Computed values

## Al1 V2 W3 in C2/m
r2SCAN meta-GGA results
mean atoms-in-molecules (AIM) charge on V: 0.55 e
mean atoms-in-molecules (AIM) charge on W: -0.64 e
mean atoms-in-molecules (AIM) charge on Al: 0.83 e

## Ga1 Sr1 Y1 in Pnma
r2SCAN meta-GGA results
mean atoms-in-molecules (AIM) charge on Sr: 1.22 e
mean atoms-in-molecules (AIM) charge on Y: 1.36 e
mean atoms-in-molecules (AIM) charge on Ga: -2.58 e

## La2ScRhPd2Sn3 in Amm2
r2SCAN meta-GGA results
mean atoms-in-molecules (AIM) charge on La: 1.44 e
mean atoms-in-molecules (AIM) charge on Sc: 1.60 e
mean atoms-in-molecules (AIM) charge on Rh: -1.15 e
mean atoms-in-molecules (AIM) charge on Pd: -1.29 e
mean atoms-in-molecules (AIM) charge on Sn: -0.25 e

## C$_{10}$H$_{16}$BrCuN$_4$Se$_2$ in C2/c
r2SCAN+rVV10 results
mean atoms-in-molecules (AIM) charge on N: -1.32 e
mean atoms-in-molecules (AIM) charge on H: 0.09 e
mean atoms-in-molecules (AIM) charge on Cu: 0.37 e
mean atoms-in-molecules (AIM) charge on C: 0.45 e
mean atoms-in-molecules (AIM) charge on Se: -0.16 e
mean atoms-in-molecules (AIM) charge on Br: -0.67 e